Simulation summary

| crystal | space group | functional | energy of formation [eV per atom] | experiment |
|---|---|---|---|---|
| ZnAgY₂As₂O₂ | P4̄m2, no. 115 | r2SCAN | -1.91 | - |
| rocksalt calcium oxide | - | r2SCAN | -3.22 | formation enthalpy -635.1 kJ/mol, or -3.291 eV/atom (cubic, 298 K) |
| ordered Ta₀.₂₅Nb₀.₇₅Co₂Al | Pm3̄m, no. 221 | PBEsol | -0.45 | - |
| VBaF₅ | P2₁2₁2₁, no. 19 | r2SCAN+U | -3.68 | - |